With BKS (force field), we obtain for alpha-cristobalite silica a volume of the conventional unit cell of 158.1 Å³ and a number of atoms in the cell of 12.
Calculations on Ag2CdGeO3Se [Cm, #8] with HSE06 hybrid DFT yield a volume of the conventional unit cell (Z = 2) of 276.8 Å³ and a volume per atom of 17.30 Å³.
Calculations on ZnAg3 [Pm-3m, #221] with MS-PBEl yield a volume of the conventional unit cell (Z = 1) of 65.67 Å³.
Calculations on AgAlTiTe4 [I-4, #82] with DFT (PBEsol) yield a volume of the conventional unit cell (14 atoms) of 431.2 Å³ and a volume per atom of 30.80 Å³.